Calculations on a (001)-oriented surface of ClHoO3Te in Pnma, no. 62 (Cl-terminated, with O beneath, from the bulk band edges) with HSE06 (remark: 4f levels left out) yield a surface IP of 7.7 eV.